Computed values

Calculations on TlAgCd2Cl8 in P2/m with r2SCAN+rVV10 yield a n(Tl 6s) per atom summed over filled states of 1.1, a mean energy of the filled thallium 6s states measured from the valence band edge of -7.13 eV, a n(Tl 6p) per atom summed over filled states of 1.3, a n(Ag 4d) per atom summed over filled states of 9.9, a mean energy of the filled silver 4d states measured from the valence band edge of -1.63 eV and a n(Cd 4d) per atom summed over filled states of 10.

With r²SCAN, we obtain for IrCdAsO6 in P-31c, trigonal a n(Cd 4d) per atom summed over filled states of 9.9, a centroid of the occupied Cd 4d PDOS (EF = 0) of -7.35 eV, a n(Ir 5d) per atom summed over filled states of 6.4, a centroid of the occupied Ir 5d PDOS (EF = 0) of -4.38 eV, a n(As 4s) per atom summed over filled states of 0.7 and a centroid of the occupied As 4s PDOS (EF = 0) of -10.33 eV.

Calculations on C12H8Ag3N3O7 in P-1, triclinic with r2SCAN+rVV10 yield a n(Ag 4d) per atom summed over filled states of 9.8, a mean energy of the filled silver 4d states measured from the valence band edge of -2.37 eV, a n(C 2p) per atom summed over filled states of 2.5, a mean energy of the filled carbon 2p states measured from the valence band edge of -5.62 eV, a n(O 2p) per atom summed over filled states of 4.6 and a mean energy of the filled oxygen 2p states measured from the valence band edge of -4.10 eV.

With r2SCAN+rVV10, we obtain for CsBaAcBr6 in P-31c a n(Cs 5p) per atom summed over filled states of 6.0, a mean energy of the filled cesium 5p states measured from the valence band edge of -6.12 eV, a n(Ba 5p) per atom summed over filled states of 6.0, a mean energy of the filled barium 5p states measured from the valence band edge of -10.80 eV, a n(Ac 6d) per atom summed over filled states of 1.6 and a n(Ac 5f) per atom summed over filled states of 0.4.

Calculations on Rb2TlInF6 in R-3 with r²SCAN yield a n(In 5s) per atom summed over filled states of 0.4, a mean energy of the filled indium 5s states measured from the valence band edge of -5.25 eV, a n(In 5p) per atom summed over filled states of 0.6, a mean energy of the filled indium 5p states measured from the valence band edge of -3.53 eV, a n(F 2p) per atom summed over filled states of 5.7 and a mean energy of the filled fluorine 2p states measured from the valence band edge of -2.53 eV.

With r2SCAN+rVV10, we obtain for Pd2SrBaAs2 in P-3m1, trigonal a n(Ba 5p) per atom summed over filled states of 6.0, a centroid of the occupied Ba 5p PDOS (EF = 0) of -13.10 eV, a n(Pd 4d) per atom summed over filled states of 9.4, a centroid of the occupied Pd 4d PDOS (EF = 0) of -2.74 eV, a n(As 4s) per atom summed over filled states of 1.7 and a centroid of the occupied As 4s PDOS (EF = 0) of -10.54 eV.

Calculations on SrCoSe2O8 in R-3, rhombohedral with r2SCAN+U yield a n(Co 3d) per atom summed over filled states of 7.2, a mean energy of the filled cobalt 3d states measured from the valence band edge of -2.18 eV, a n(Se 4p) per atom summed over filled states of 1.4, a mean energy of the filled selenium 4p states measured from the valence band edge of -6.14 eV, a n(O 2p) per atom summed over filled states of 4.9 and a mean energy of the filled oxygen 2p states measured from the valence band edge of -3.05 eV.

Calculations on YScIn in P63/mmc with r²SCAN yield a n(In 5p) per atom summed over filled states of 2.8 and a centroid of the occupied In 5p PDOS (EF = 0) of -1.72 eV.